Computed values

trigonal CHf2N4 (space group #164) by optB88-vdW => cell volume (7 atoms) 85.86 Å³
trigonal AlAs2LaNi2 (space group #164) by PBEsol => unit cell volume (6 atoms) 98.33 Å³
rhombohedral AlCdInS4 (space group #160) by PET-MAD-S 1.6+D3(BJ) (machine-learned potential) => conventional cell volume (hexagonal axes, Z = 3) 478.1 Å³, volume per atom 22.77 Å³
monoclinic Ga2NSb (space group #8) by PBEsol => unit cell volume 445.4 Å³, number of atoms in the cell 24
C14 Os2Y by r2SCAN => conventional cell volume (12 atoms) 214.4 Å³
monoclinic C4Nb2TaTi (space group #10) by MACE-MPA-0 (machine-learned potential) => unit cell volume (Z = 1) 88.39 Å³, volume per atom 11.05 Å³
trigonal N3ScY2 (space group #164) by B3LYP => volume of the unit cell (6 atoms) 82.74 Å³
orthorhombic MgO3V (space group #63) by PET-OMat-S (machine-learned potential) => volume of the conventional unit cell 290.1 Å³, number of formula units Z 4, volume per atom 14.51 Å³
tetragonal Cl6CuMnTl2 (space group #87) by r2SCAN+U => volume of the conventional unit cell 488.0 Å³, number of formula units Z 2, volume per atom 24.40 Å³
tetragonal AsCsMgSb (space group #139) by r2SCAN+rVV10 => cell volume V (Z = 4) 536.2 Å³, volume per atom 33.51 Å³
triclinic Ba15MgO40Te8 (space group #1) by r2SCANh => unit cell volume (64 atoms) 992.0 Å³, volume per atom 15.50 Å³
monoclinic ErHOSe (space group #11) by r2SCAN+rVV10 => conventional cell volume 127.7 Å³, number of atoms in the cell 8
CrNi5 (space group F-43m) by SevenNet-0 (machine-learned potential) (remark: not the ground state) => unit cell volume 277.5 Å³, number of atoms in the cell 24
tetragonal Fe3Hf4Ir (space group #123) by r2SCAN => conventional cell volume (8 atoms) 128.0 Å³, volume per atom 15.99 Å³
triclinic Bi7O12Sb (space group #1) by r2SCAN => cell volume 342.8 Å³, number of formula units Z 1
tetragonal SSeTe2Zn4 (space group #121) by PBEsol => cell volume V 386.8 Å³, number of atoms in the cell 16
rhombohedral MgO2Zn (space group #166) by PET-OMat-S (machine-learned potential) => volume of the unit cell (hexagonal axes) 119.1 Å³, number of formula units Z 3
monoclinic GaRhSe3 (space group #11) by r2SCAN+D3(BJ) => cell volume V 226.5 Å³, number of formula units Z 2
NaMgTeI (space group P3m1) by LDA => unit cell volume (Z = 1) 126.3 Å³
Li4Ba2SrAs4 (space group Immm) by r2SCAN => unit cell volume 510.4 Å³, number of atoms in the cell 22
K2TiN2 (space group P-3m1) by PET-OMat-S (machine-learned potential) => unit cell volume (Z = 1) 95.06 Å³
monoclinic CaMg3Zn (space group #11) by PBEsol => unit-cell volume 240.2 Å³, number of formula units Z 2
tetragonal MgNi2Sn4 (space group #140) by r2SCAN+rVV10 => cell volume (28 atoms) 582.4 Å³
Sc3GeTe2 (space group C2/c) by PBEsol => unit-cell volume 553.5 Å³, number of atoms in the cell 24